Within r²SCAN shifted to the HSE06 gap, CaPdNpO6 in P-31c is found to have an ordinary refractive index at 589 nm of 2.48 and a refractive index at 589 nm for light polarized along c of 2.16.
Within PBEsol+DMFT, HfSn₂TiS₈ in No. 12 is found to have a largest paramagnetic-state d-shell local moment at long times of 0.029 μB and a max. d-shell μ_inst of 1.401 μB.